Computed values

La32AsN31 [Pm-3m] / DFT-r2SCAN / mass per unit volume: 6.77 g/cm3 / formation energy with respect to competing phases: 42 meV per atom / cohesive energy of the solid: 5.83 eV per atom
AsAuSr2 [R3m] / DFT-r2SCAN / mass per unit volume: 5.591 g/cm3 / mean distance to the closest neighbouring atom: 3.139 Å / a-axis lattice constant: 4.525 Å / c: 22.47 Å / smallest separation between any gold atom and another atom: 3.368 Å
LiMnSe2 [I41/amd] / DFT-r2SCAN / mass per unit volume: 4.81 g/cm3 / cohesive energy of the solid: 3.48 eV per atom / DOS at the Fermi level: 0.169 per eV per atom
Cl6NiV2 [C2/m] / r²SCAN+U / mass per unit volume: 3.08 g/cm3 / formation energy with respect to competing phases: 4 meV per atom
Cu2LiTaTe4 [P-42m] / r²SCAN+rVV10 / mass per unit volume: 6.11 g/cm3 / formation energy with respect to competing phases: 34 meV per atom / cohesive energy of the solid: 3.97 eV per atom
AlSiTi6 [P-6m2] / DFT-r2SCAN / mass per unit volume: 4.44 g/cm3 / formation energy with respect to competing phases: 34 meV per atom / cohesive energy of the solid: 4.93 eV per atom / DOS at the Fermi level: 0.61 per eV per atom
NO2Ti6 [P-31m] / DFT-r2SCAN / mass per unit volume: 5.08 g/cm3 / formation energy with respect to competing phases: 23 meV per atom / cohesive energy of the solid: 6.07 eV per atom / DOS at the Fermi level: 0.67 per eV per atom
AlCuGaLiSe4 [Ama2] / DFT-PBEsol / mass per unit volume: 4.547 g/cm3 / mean distance to the closest neighbouring atom: 2.408 Å / a-axis lattice constant: 7.819 Å / unit-cell parameter b: 7.812 Å / c: 11.55 Å